Ba2Co9O14 (R-3, #148); r2SCAN+U; principal EFG component V_zz at the Ba site: 13.7 ×10²¹ V/m²; η of the EFG at Ba: 0.00; Ba quadrupolar coupling magnitude: 78.1 MHz; highest NQR transition frequency for Ba: 39.1 MHz
Na2CdBr4 (Cmmm, #65), [001] axis strained uniaxially by -1.5%; HSE06+BSE; median photon energy of the optical transitions: 7.314 eV
CaBi (P63/mmc); r2SCAN+rVV10; real part of the dielectric function at 633 nm: 3.7; imaginary part of the dielectric function at 633 nm: 0.72
La2SbTe (Pmmn); r2SCAN+rVV10; average QTAIM atomic volume of La: 24.6 Å³; average QTAIM atomic volume of Sb: 44.3 Å³; average QTAIM atomic volume of Te: 43.6 Å³
Au3ScO6 (P-1, #2), point defect Au_Sc, chemical potential limit: equilibrium with host decomposition phases; r2SCAN with HSE06 band edges; defect formation energy at the valence band maximum (q = 0): 1.38 eV; defect formation energy at the valence band maximum (q = -1): 2.94 eV; defect formation energy at the valence band maximum (q = -2): 4.82 eV
C11H14BrKN4O2Pt (C2/m, #12); HSE06; calculated electronic band gap: 3.88 eV
Li2NiNpO6 (P1, #1); r2SCAN+U; convex hull distance ΔE_hull: 140 meV/atom; density: 6.43 g cm⁻³
Cu2CrS4 (I-42m, #121); r2SCAN and r2SCAN+rVV10 (remark: signs depend on the cell's orientation); linear electro-optic coefficient r41: -5.41 pm/V; linear electro-optic coefficient r63: -3.91 pm/V